Computed values

| crystal | symmetry | system | functional | remark | result |
|---|---|---|---|---|---|
| tetragonal In2AlAs3 | I-4m2 | - | Meep, on r²SCAN+rVV10 with the gap of HSE06 | - | WGP extinction ratio at 193 nm 19.3 dB; wire-grid polarizer transmittance at 193 nm 35 % |
| rhombohedral BaSrPtZn | R3m | - | Meep, on r²SCAN | - | WGP extinction ratio at 193 nm 4.3 dB; wire-grid polarizer transmittance at 193 nm 19 % |
| tetragonal Ca3UN4 | I4/mmm | - | Meep, on r²SCAN with the gap of HSE06 | - | WGP extinction ratio at 193 nm 32.8 dB; wire-grid polarizer transmittance at 193 nm 28 % |
| cubic MnNi7 | Fm-3m | - | Meep, on r²SCAN | - | WGP extinction ratio at 193 nm 10.2 dB; wire-grid polarizer transmittance at 193 nm 26 % |
| rhombohedral CuNbO3 | R3c | gap: HSE06, wavelength: 193, period: 100, width: 30, height: 150 | an index that was given by hand | with an index that was given by hand | WGP extinction ratio at 193 nm 46.7 dB; wire-grid polarizer transmittance at 193 nm 28 %; film refractive index at 193 nm 2.25; k (film, λ = 193 nm) 1.13 |
| rhombohedral Y2Co3Ru | R-3m | - | Meep, on r²SCAN | - | WGP extinction ratio at 193 nm 12.4 dB; wire-grid polarizer transmittance at 193 nm 27 % |